Simulation summary

Task: estimate the a learned potential (on structures that it relaxed and DFT didn't) result for Mg4TeSe3 [No. 121] (ion: Mg, by: vacancy, directions: 1).
Answer: MLIP migration energy for vacancy-mediated Mg diffusion along the most favorable pathway 0.61 eV